rev-vdW-DF2 gives In<sub>2</sub>ScYN<sub>4</sub> (C2/m, monoclinic) a cell volume V (Z = 2) of 208.8 Å³ and a volume per atom of 13.05 Å³.
MS-PBEl predicts that FeCrB<sub>4</sub> (P6/mmm, hexagonal) (remark: doubtful) has a cell volume V of 91.36 Å³ and a number of formula units Z of 2.
DFT-PBEsol predicts that Co3ZnC (Pm-3m) has a cell volume V of 49.99 Å³ and a number of atoms in the cell of 5.
r2SCAN+D3(BJ)-ATM predicts that C<sub>12</sub>H<sub>16</sub>CdN<sub>2</sub>O<sub>8</sub> (C2/m, monoclinic) has a cell volume V of 740.1 Å³, a number of atoms in the cell of 78 and a volume per atom of 9.489 Å³.